formula	theory	remark	result	observed
Fm-3m Pt(111) deposited on P6₃/mmc InSe(0001)	r2SCAN+rVV10 with HSE06 band edges	this method failed a lab check: a barrier's change between two metals on one substrate	electron barrier 0.14 eV; hole barrier 0.98 eV	-
Fm-3m ScS(100) deposited on I-42d SiO₂(001), lattice match 2	r2SCAN+rVV10 with HSE06 band edges	this method failed a lab check: a barrier's change between two metals on one substrate	electron barrier 2.64 eV; hole barrier 5.19 eV	-
Lu/InAs(110)	r2SCAN with HSE06 band edges	this method failed a lab check: a barrier's change between two contacts on one III–V crystal; this method failed a lab check: a barrier's change between two nitrides or other such compounds on Si or Ge	electron barrier -0.39 eV; hole barrier 0.64 eV	-
ZrC(100)/1L-GaS junction	r2SCAN+rVV10 with HSE06 band edges	this method failed a lab check: a barrier's change between two contacts, against spectra	electron barrier 0.439 eV; hole barrier 2.84 eV	-
P6₃/mmc Nd(0001) deposited on Pna2₁ BeSiN₂(100)	r2SCAN+rVV10 with HSE06 band edges	this method failed a lab check: a barrier's change between two metals on one substrate; 4f levels left out	electron barrier 2.96 eV; hole barrier 3.54 eV	-
Pt(111) on top of tetragonal zirconia-type HfO₂(101)	r2SCAN+rVV10 with HSE06 band edges	-	electron barrier 3.25 eV	Pt on HfO2: Schottky barrier for electrons = 3.3 eV (film, from band gap minus valence band offset, XPS)
YSb/AlN(10-10)	r2SCAN with HSE06 band edges	this method failed its lab check	electron barrier 2.44 eV; hole barrier 3.17 eV	-
I4₁/amd YSi₂(001) deposited on Fddd Sc₂S₃(111)	r2SCAN+rVV10 with HSE06 band edges	this method failed a lab check: a barrier's change between two metals on one substrate	electron barrier 0.254 eV; hole barrier 1.68 eV	-
Nb3Pt on Si(111)	r2SCAN with HSE06 band edges	this method failed its lab check	electron barrier 0.50 eV; hole barrier 0.62 eV	-
P6₃/mmc Mo₂GaC(0001) deposited on P-4m2 Si₃Ge(112) [diamond structure (110)]	r2SCAN+rVV10 with HSE06 band edges	this method failed a lab check: a barrier's change between two metals on one substrate	electron barrier 0.282 eV; hole barrier 0.543 eV	-
Fd-3m LaRu₂(100) deposited on I4/mmm Ba₂HfS₄(001)	r2SCAN+rVV10 with HSE06 band edges	this method failed a lab check: a barrier's change between two metals on one substrate	electron barrier -0.71 eV; hole barrier 2.34 eV	-
P4₂/mnm MoO₂(101) deposited on P6₃/mmc BaAgSb(0001)	r2SCAN+rVV10 with HSE06 band edges	this method failed a lab check: a barrier's change between two metals on one substrate	electron barrier 0.83 eV; hole barrier -0.48 eV	-
VN/Si(001)	r2SCAN with HSE06 band edges	this method failed a lab check: a barrier's change between two nitrides or other such compounds on Si or Ge	electron barrier 0.718 eV; hole barrier 0.401 eV	-
P6₃mc MoN(11-20) deposited on Cm AlGa₃N₄(010) [wurtzite (11-20)]	r2SCAN+rVV10 with HSE06 band edges	this method failed a lab check: a barrier's change between two metals on one substrate	electron barrier 0.88 eV; hole barrier 2.85 eV	-
Fm-3m Ir(100) deposited on Imma Zn₂SnO₄(001) [spinel (100)]	r2SCAN+rVV10 with HSE06 band edges	this method failed a lab check: a barrier's change between two metals on one substrate	electron barrier 0.577 eV; hole barrier 2.24 eV	-
LuSi/Si(111)	r2SCAN with HSE06 band edges	-	electron barrier 0.405 eV; hole barrier 0.714 eV	-